Calculated properties

* magnesium tin nitride [I41/amd]: r2SCAN meta-GGA softest optical mode frequency at q = 0 (negative if unstable) 162.0 cm⁻¹
* YIr contact on α-Ga2O3 (0001): r2SCAN meta-GGA interface energy -1.47 J m-2
* Ba2Ni9B6 (barium nickel boride) [R-3c]: r2SCAN meta-GGA modulus of rigidity 51 GPa, Young's modulus (Y) 138 GPa
* Ta7Nb intermetallic [I4/mmm]: r2SCAN meta-GGA lightness (L*) 69, CIE 1976 a* coordinate 11, CIELAB yellow-blue coordinate b* -4, CIELAB chroma C* 12
* HfZn2In [P4/mmm]: r2SCAN meta-GGA incompressibility 106 GPa
* Sc5GeS5 [C2/m]: r2SCAN meta-GGA modulus of rigidity 58 GPa, Young's modulus (Y) 142 GPa
* V2Zn intermetallic [Fmmm]: r2SCAN meta-GGA product of resistivity and electron mean free path along the least favourable axis 18.5 ×10⁻¹⁶ Ω m²
* interface of Si0.0625Ge0.9375 with Si0.5625Ge0.4375, pseudomorphic on Ge(001): HSE06+SOC CBM of Si0.5625Ge0.4375 relative to Si0.0625Ge0.9375 -0.399 eV, VBM of Si0.0625Ge0.9375 relative to Si0.5625Ge0.4375 0.278 eV, calculated E_g(Si0.0625Ge0.9375) 0.760 eV, calculated E_g(Si0.5625Ge0.4375) 0.640 eV
* Mg2FeRh4Sn intermetallic [P4/mmm]: r2SCAN meta-GGA iron 3d occupation number per atom 6.3, DOS-weighted average of E − E_F over occupied Fe 3d states -3.91 eV, rhodium 4d occupation number per atom 8.6, DOS-weighted average of E − E_F over occupied Rh 4d states -2.49 eV, tin 5s occupation number per atom 1.4, DOS-weighted average of E − E_F over occupied Sn 5s states -8.60 eV
* CsCl-type thallium bromide: HSEsol isotropic shear modulus 10.9 GPa, isotropic modulus of elasticity E 28.7 GPa, effective isotropic Poisson ratio 0.318, elastic constant C11 43.6 GPa, elastic constant C12 17.7 GPa, elastic constant C13 17.7 GPa; vs measured: shear modulus = 8.7 GPa, Young's modulus = 23 GPa, Poisson's ratio = 0.323 (CsCl type, single crystal, 298 K, Hill average of single-crystal constants, ultrasonic pulse), C11 = 37.3 GPa (CsCl type), C12 = 14.58 GPa (cubic, single crystal, 298 K)
* Pt3In2Te2 (platinum indium telluride) [R-3m]: SevenNet-0 (machine-learned potential) atomic volume 22.7 Å³/atom
* Al3RhScY2Ge2 [Amm2]: r2SCAN meta-GGA (remark: metallic, and in good metals electrons carry most of the heat) B/G 1.36, compressional wave velocity 6.16 km/s, shear sound velocity 3.75 km/s, v_m 4.15 km/s, Debye temperature 463 K, minimum lattice thermal conductivity 1.1 W m-1 K-1
* MgIn2Ge (magnesium indium germanide) [P4/mmm]: r2SCAN meta-GGA In-5s N(E_F) per eV per In atom 0.16, In-5p N(E_F) per eV per In atom 0.27, Ge-4s N(E_F) per eV per Ge atom 0.068, Ge-4p N(E_F) per eV per Ge atom 0.53
* C4H9PO4S [Pc]: r²SCAN+D4 direction-averaged hole mass m_h (harmonic mean) 1.792 mₑ
* Ga2SiSe [I-42d], B_Si, in the growth that favours it most: r²SCAN with HSE06 band edges defect formation energy at the valence band maximum (q = 0) 1.50 eV, defect formation energy at the valence band maximum (q = -1) 1.53 eV
* CaPt2Zn2 intermetallic [I4/mmm]: r2SCAN meta-GGA incompressibility 109 GPa
* Na2LaYSe4 [P2/m]: r2SCAN meta-GGA lattice parameter along the a axis 7.348 angstrom, unit cell dimension b 4.250 angstrom, c-axis length 7.369 angstrom, mass density 4.514 g/cm³, average distance from each atom to its closest neighbor 2.948 angstrom, β (conventional cell) 109.5 deg
* melt-quenched amorphous Al-Hf-O-N (cation ratio Al:Hf = 82:18, N/(N+O) = 0.48): r²SCAN+rVV10 (remark: a learned potential made the glass; this method failed its lab check; its conductivities tend to be low) thermal conductivity (Allen-Feldman, 600 K) 1.36 W m-1 K-1
* K2Zn2O3 [P21/c], interstitial F: r²SCAN, against HSE06's band edges depth of the donor charge transition level from the CBM 1.84 eV, acceptor ionization energy 1.31 eV, deepest defect transition level, from the nearer of the VBM and CBM 1.31 eV
* Ti5VSb2 (titanium vanadium antimonide) [P-4m2]: r2SCAN meta-GGA V-site V_zz -1.52 ×10²¹ V/m², asymmetry parameter of the electric field gradient at V 0.00, unsigned quadrupole coupling constant (QCC) of V 1.91 MHz, highest V NQR frequency 0.410 MHz, Sb-site V_zz -3.13 ×10²¹ V/m², asymmetry parameter of the electric field gradient at Sb 0.18
* InAl7N8 [Cm], Mg on In's site: r²SCAN with HSE06 band edges (remark: further charges may be stable) ZPL position for electron capture by a center of charge 0 3.57 eV, relaxation energy for electron capture in charge state 0 0.58 eV, mean energy of the phonons coupled to electron capture by a center of charge 0 74 meV, HR factor S, lower limit (e⁻ capture, charge state 0) 7.8, classical barrier height E_b for radiationless electron capture at defect charge 0 3.85 eV, emission peak energy for radiative electron capture in charge state 0 2.99 eV
* PtCoO2 contact on 6H-SiC (000-1): r2SCAN meta-GGA interface energy -4.48 J m-2
* Ga2InIr2NiZr3 [Amm2]: r2SCAN meta-GGA Ga-4p N(E_F) per eV per Ga atom 0.30
* SrC6 (strontium carbide) [R-3m]: r²SCAN+SOC electronic density of states near the Fermi level (within about 0.2 eV) 0.221 states/eV per atom